Calculated properties

With rVV10, we obtain for C6H10INO2 (space group P-1) (remark: doubtful: the cell isn't fully relaxed) a unit-cell volume of 394.9 Å³ and a number of atoms in the cell of 40. With r2SCAN+D3(BJ), we obtain for 3R-WS2 (space group R3m) a unit cell volume (hexagonal axes) of 161.6 Å³ and a number of atoms in the cell of 9. With SCAN, we obtain for TiVMoPt (space group F-43m) a cell volume of 232.5 Å³ and a number of atoms in the cell of 16. With PBEsol, we obtain for Ga3In3P2Sb4 (space group Cm) a unit cell volume (24 atoms) of 680.0 Å³ and a volume per atom of 28.33 Å³. With PBEsol, we obtain for infinite-layer SrCuO2 (space group P4/mmm) a unit cell volume of 52.06 Å³ and a number of formula units Z of 1. With SevenNet-0 (machine-learned potential), we obtain for Ir2PtNiSi4 (space group Pm) a unit cell volume (8 atoms) of 114.3 Å³. Calculations on Ni2BeSi3 (space group P-4m2) with r²SCAN yield a unit cell volume (6 atoms) of 73.98 Å³. Calculations on AgAuZnCl4 (space group I-4) with r²SCAN yield a unit cell volume of 353.4 Å³, a number of formula units Z of 2 and a volume per atom of 25.24 Å³.